Sc₂RhSn (space group P4/mmm, tetragonal) by PBEsol+DMFT => electronic specific-heat coefficient γ 4.992 mJ/(mol K²)
(1 1 0) Zr₃Fe₂Ir surface (space group P4/mmm, tetragonal), 6.8 Å film by PBEsol+DMFT => electronic specific-heat coefficient γ 41.442 mJ/(mol K²)
Pt2Ni (space group I4/mmm) by PBEsol+DMFT => electronic specific-heat coefficient γ 17.667 mJ/(mol K²)
Pd9Ni2S (space group P4/mmm) by PBEsol+DMFT => electronic specific-heat coefficient γ 49.08 mJ/(mol K²)